DFT results

According to r2SCAN+rVV10, silicon aluminum oxynitride glass (Si0.93Al0.07O0.587N0.919) (remark: a learned potential made the glass) has a site-averaged Al Born charge of 2.78 e, a site-averaged N Born charge of -2.27 e, a site-averaged O Born charge of -1.92 e and a site-averaged Si Born charge of 3.25 e.